Crystal	Symmetry	Case	Theory	Remark	Result
FeMnNi$_{5}$Pt	P4/mmm	-	r²SCAN	doubtful: it includes the strain energy of another functional's geometry	heat of formation -0.22 eV per atom
K$_{2}$LaO$_{6}$Re	Fm-3m	-	r²SCAN+SOC	-	band gap E$_{g}$ including spin-orbit coupling (r2SCAN) 1.97 eV
AsS$_{3}$Y	Ama2	-	r²SCAN+rVV10	-	K 19.1 GPa
AuTi$_{2}$Zn$_{2}$	P4/mbm	-	r²SCAN	-	N(E$_{F}$) with SOC 0.62 per eV per atom
KNaTeCl6	P312	-	r²SCAN+rVV10	-	energy above the convex hull 28 meV/atom; cohesive energy of the solid 2.82 eV per atom; density 2.48 g/cm^3; energy of formation including the spin-orbit interaction -1.427 eV per atom
VRh	Cmmm	-	r²SCAN	-	mean ε2 over 800–2500 nm (interband only, no Drude term) 47
NiP$_{2}$Zr$_{2}$	P6$_{3}$/mmc	(10-10) slab, 13.0 Å film	PBEsol	-	mean density of states in a window of roughly ±0.2 eV centred on E$_{F}$ 0.356 states/eV per atom
Al$_{2}$MgS$_{6}$Te	C2/c	-	r²SCAN	-	conduction-band effective mass 1.10 m₀